Ba1 Br6 Cs2 Tl1 [No. 14] / r²SCAN+rVV10 / Vzz(Ba): 2.37 ×10²¹ V/m² / electric field gradient asymmetry η at the barium nucleus: 0.78 / Ba quadrupolar coupling magnitude: 13.5 MHz / highest NQR transition frequency for Ba: 7.42 MHz
Ba1 Mg1 Se4 Zr1 [No. 125] / DFT (PBEsol) / B0: 25 GPa
In1 K1 Se2 [No. 15] / revTPSS / E_form: -0.95 eV per atom
Bi2 Cl8 Hg3 S2 [No. 12] / HSE06+D3 / E_form: -0.86 eV per atom
Ag1 Al1 S1 Te1 [No. 24] / r²SCAN+rVV10 / band gap pressure coefficient: 3.9 meV/GPa / calculated band-gap deformation potential dE_g/d ln V: -0.21 eV / calculated dE_g^dir/d ln V: -1.59 eV / bulk modulus −V(∂P/∂V): 53.8 GPa
Ba2 Bi3 Cs3 Sr1 [No. 38] / r²SCAN+rVV10 / calculated smallest direct gap: 0.56 eV
Al2 Hf1 Pd4 Y1 [No. 187] / DFT (r2SCAN) / Y 4d PDOS at EF (states/eV/Y atom): 0.70 / Hf 5d PDOS at EF (states/eV/Hf atom): 0.91 / Pd 4d PDOS at EF (states/eV/Pd atom): 0.15 / Al 3p PDOS at EF (states/eV/Al atom): 0.82
B8 Nb7 Ru6(101̄0) slab [No. 175], outermost layer Ru, subsurface NbRu / DFT (r2SCAN) / E_surf: 3.15 J m-2
argyrodite Ag₉GaSe₆ [No. 198] / DFT (r2SCAN) / conduction-band effective mass: 0.09 mₑ
Ga3 Ni2 Ru1 Sc3 [No. 189] / DFT (r2SCAN) / intensity reflection coefficient at 450 nm: 50 % / intensity reflection coefficient at 550 nm: 45 % / intensity reflection coefficient at 633 nm: 45 % / intensity reflection coefficient at 650 nm: 45 %
Sr3Zn2Ga4 [C2/m] / DFT (r2SCAN) / unscreened plasma frequency: 3.59 eV / square root of the mean-square Fermi velocity: 4.60 ×10⁵ m/s / figure of merit ρ0λ: 19.6 ×10⁻¹⁶ Ω m² / smallest principal plasma frequency: 2.64 eV / plasma frequency along the direction where it is highest: 4.39 eV / ρλ along the most favorable axis: 13.9 ×10⁻¹⁶ Ω m²
Al1 Sb1 Te1 Zn1 [No. 29] / DFT (r2SCAN) / E_form: -0.40 eV per atom
Ce1 S4 Tl2 U1 [No. 10] / r²SCAN+rVV10 / U 6d electron count per atom (filled states): 2.0 / U 5f electron count per atom (filled states): 3.1 / occupied U 5f band center relative to the valence band maximum: -0.32 eV / S 3p electron count per atom (filled states): 4.6 / occupied S 3p band center relative to the valence band maximum: -3.58 eV
Ag1 Co1 H6 K2 [No. 164] / r²SCAN shifted to the HSE06 gap / ordinary-ray index of refraction at a wavelength of 589 nm: 1.81 / c-axis refractive index at 589 nm: 2.20
Ga2 Mg1 Rh4 Y1 [No. 123] / DFT (r2SCAN) / Y 4d electron count per atom (filled states): 2.2 / occupied Y 4d band center relative to the Fermi level: -3.07 eV / Rh 4d electron count per atom (filled states): 8.5 / occupied Rh 4d band center relative to the Fermi level: -2.34 eV / Ga 4s electron count per atom (filled states): 1.2 / occupied Ga 4s band center relative to the Fermi level: -7.04 eV
Ag1 Br1 H1 [No. 69] / r²SCAN+rVV10 / b-axis hole mass mh,b: 2.6 mₑ / mh* (∥ a): 2.9 mₑ / hole effective mass along [001]: 3.6 mₑ
HfTiO₄ (hafnium titanate) [No. 13] / DFT (r2SCAN) / elastic stiffness constant C46: -3.6 GPa
Ga4 Ge1 N6 Zn1 [No. 8], neutral point defect Va_Ga (site 2 of 2), 36-atom cell / r²SCAN+rVV10 / total spin magnetic moment of the cell: 3 μ_B / max. atomic spin moment ms: 0.655 μ_B
Lu1 Os4 U1 [No. 216] / DFT (r2SCAN) / maximum magnetic moment on an individual atom: 1.68 μ_B / volume magnetization μ0M: 0.00 T / modulus of the electron spin polarization P(EF): 0.00 % / energy gain of the FM state over the most stable alternative spin configuration: -56 meV per magnetic atom
As1 O6 P1 Sc2 [No. 160] / HSE06+BSE / binding energy of the lowest zero-momentum exciton: 0.987 eV / lowest dipole-allowed exciton energy: 4.052 eV / index of refraction at 589 nm (excitons included): 2.060
Au1 Ga1 S2 [No. 9] / DFT (r2SCAN) / elastic stiffness constant C11: 79.0 GPa / elastic stiffness constant C12: 23.0 GPa / elastic stiffness constant C13: 35.2 GPa / elastic stiffness constant C22: 36.8 GPa / elastic stiffness constant C23: 20.9 GPa / elastic stiffness constant C33: 40.5 GPa
Mg6 Sn1 Zn1 [No. 123] / DFT (r2SCAN) / elastic stiffness constant C11: 77.3 GPa / elastic stiffness constant C12: 30.4 GPa / elastic stiffness constant C13: 32.8 GPa / elastic stiffness constant C33: 74.1 GPa / elastic stiffness constant C44: 25.3 GPa / elastic stiffness constant C66: 26.3 GPa
C₆H₁₆N₂S₄W [No. 2] / r²SCAN+rVV10 / energy above the hull (EAH): 43 meV/atom / cohesive energy per atom: 4.22 eV per atom / volumetric mass density: 2.27 g/cm^3 / formation energy with SOC: -0.288 eV per atom
Ni2 Si4 V1 Zr1 [No. 99] / PBEsol+SOC / calculated energy gap: 0.00 eV